First-principles data

At the r²SCAN level, HfSc7 (Fm-3m) shows an imaginary part of the interband dielectric function at 3 eV of 9.3 and an imaginary part of the interband dielectric function at 5 eV of 3.2.